Within r²SCAN, V3Ti2C4 [C2/m] is found to have an elastic modulus c44 of 155 GPa, an elastic modulus c55 of 149 GPa, an elastic modulus c66 of 170 GPa, an elastic modulus c15 of 6.3 GPa, an elastic modulus c25 of -9.7 GPa and an elastic modulus c35 of 46.3 GPa.
Within r2SCAN+rVV10, C16H19OP [Pc] is found to have an elastic modulus c46 of 0.6 GPa.
Within r2SCAN+rVV10, SnLa4As2S [P2/m] is found to have an elastic modulus c44 of 51.1 GPa, an elastic modulus c55 of 52.7 GPa, an elastic modulus c66 of 41.2 GPa, an elastic modulus c15 of -21.1 GPa, an elastic modulus c25 of 19.9 GPa and an elastic modulus c35 of -1.1 GPa.
Sm(NO3)3·6H2O [P-1] was studied in r2SCAN+rVV10, where its elastic modulus c24 equals 7.7 GPa, its elastic modulus c25 equals -3.5 GPa, its elastic modulus c26 equals -3.5 GPa, its elastic modulus c34 equals 1.8 GPa, its elastic modulus c35 equals 0.7 GPa and its elastic modulus c36 equals -1.9 GPa.
Within r2SCAN+U, NaFe2HP2O8 [P-1] is found to have an elastic modulus c24 of 6.2 GPa, an elastic modulus c25 of -1.0 GPa, an elastic modulus c26 of 9.5 GPa, an elastic modulus c34 of 1.3 GPa, an elastic modulus c35 of -8.4 GPa and an elastic modulus c36 of 1.5 GPa.
Ni3Ag3TeO8 [C2/m] was studied in r2SCAN+U, where its elastic modulus c46 equals 0.9 GPa.
Within r²SCAN, wurtz-stannite GaCd2AgS4 is found to have an elastic modulus c44 of 15.6 GPa, an elastic modulus c55 of 16.5 GPa and an elastic modulus c66 of 17.6 GPa.
Ti10Ga6C [P-31m] was studied in r²SCAN, where its elastic modulus c11 equals 263 GPa, its elastic modulus c12 equals 94.3 GPa, its elastic modulus c13 equals 62.0 GPa, its elastic modulus c33 equals 226 GPa, its elastic modulus c44 equals 90.3 GPa and its elastic modulus c15 equals 14.8 GPa.